Calculated properties

With PET-MAD-S 1.6+D3(BJ) (machine-learned potential), we obtain for Cs<sub>2</sub>TaNbO<sub>6</sub> (space group Pmm2, no. 25) a unit cell volume (10 atoms) of 177.8 Å³. Calculations on NaLiSc<sub>2</sub>S<sub>4</sub> (space group P3m1, no. 156) with DFT-r2SCAN yield a volume of the unit cell of 308.0 Å³, a number of atoms in the cell of 16 and a volume per atom of 19.25 Å³. With DFT-PBEsol, we obtain for ZnSe (space group Pmmn, no. 59) a cell volume of 291.8 Å³ and a number of formula units Z of 6. Calculations on TiSiO<sub>4</sub> (space group F-43m, no. 216) with DFT-PBE yield a volume of the unit cell of 502.1 Å³ and a number of formula units Z of 4.